Simulation summary

Formula	Symmetry	Method	Volume-normalized absorption cross section of a small nanosphere in water (400–700 nm) [μm²/μm³]	Volume-normalized absorption cross section of a small nanosphere in water (700–1350 nm) [μm²/μm³]
Ca3 Cu6 Zn2	Im-3m	r²SCAN	29	4.1
Ag1 Hf8 Rh3	P4/mmm	r²SCAN	13	5.7
Pd3 Pt2 Zn1	Cmmm	r²SCAN	15	2.8
B1 Co2 Ni1 Sc1	P4/mmm	r²SCAN	15	3.9
Mg1 Rh8 Y3	R3m	r²SCAN	15	3.0
Nb1 Pd5 Pt6	Immm	r²SCAN	11	2.8
YPd9Al2	P4/mmm	r²SCAN	14	5.1
Nb1 Ta11	Cmmm	r²SCAN	19	3.5
Ca1 Rh4 Y1	F-43m	r²SCAN	16	2.6
thiospinel CuIr2S4	Fd-3m	r²SCAN	7.5	6.7
Ag4 Al1 Y5	P4/mmm	r²SCAN	26	7.8
RuRh2Ga4	I4/mmm	r²SCAN	18	6.0
Y2AgAu	Fm-3m	r²SCAN	32	7.2
Hf4Ni2Al5	P2/m	r²SCAN	13	4.8
Cr1 Fe4 Ti5	P4/mmm	r²SCAN	7.1	3.0
Ge1 Rh2 Ta1	I4/mmm	r²SCAN	9.3	4.3
Hf1 In1 Zr2	P4/mmm	r²SCAN	14	4.8
Ca1 Cu1 Ni1 Si1	R3m	r²SCAN	29	4.1
Au1 Hf2 Ir1	P4/mmm	r²SCAN	26	3.7
Hf1 Mo1 Si1	Pnma	r²SCAN	11	4.9
Au2 Li1 Mg4 Pd1	R-3m	r²SCAN	22	2.3
Mg7Bi	Fm-3m	r²SCAN	7.6	2.7
Ag2 Pd1 Sc1	F-43m	r²SCAN	23	5.2
B4 Ru4 Tm1	I41/acd	r²SCAN	11	3.4